crystal	symmetry	case	functional	remark	result
La₂Zn₃Al₅	Ibam, No. 72	-	r2SCAN meta-GGA	metallic, and in good metals electrons carry most of the heat	B/G 1.55; vl 5.38 km s⁻¹; transverse elastic wave velocity vt 3.17 km s⁻¹; average sound velocity 3.51 km s⁻¹; Debye temperature 385 K; minimum phonon thermal conductivity 0.88 W m-1 K-1
Ti3VGa2	Cmmm	-	r2SCAN meta-GGA	-	modulus of elasticity in shear 63.5 GPa; E 161 GPa; ν 0.27; density 5.92 g/cm^3; bulk modulus 117 GPa; AU 1.2
VSnS3Se	Ima2	-1% biaxial strain in the (001) plane	r2SCAN meta-GGA	-	V/N 22.0 Å³/atom
LaMn₄Se₈	R3̄m, No. 166	-	HSE06 hybrid DFT	-	theoretical band gap in one spin channel 2.06 eV
P4/nmm NaMgAs(001) covered by P4/nmm strontium hydride bromide (001)	-	-	r2SCAN+rVV10	-	interface separation energy 0.35 J m-2; minimum interfacial distance 2.77 Å; interfacial dipole energy 0.81 eV
Ti₂Pd₂GaBi(110) slab	I4̄2d, No. 122	8.6 Å thick film	HSE03	-	surface electron affinity (EA) 3.91 eV
Tb₃CuSiSe₇	P6₃, No. 173	zirconium-on-terbium substitution, growth conditions most conducive to defect formation	r2SCAN with HSE06 band edges	-	defect formation energy at the valence band maximum (q = +1) -0.27 eV; defect formation energy at the valence band maximum (q = 0) 1.36 eV; defect formation energy at the valence band maximum (q = -1) 3.70 eV
CaPu₂Br₆	C2/m, No. 12	-	r2SCAN+rVV10	-	formation energy relative to the convex hull 12 meV/atom; atomization energy per atom 4.02 eV/atom; density 5.80 g/cm^3; DFT+SOC formation energy -1.889 eV/atom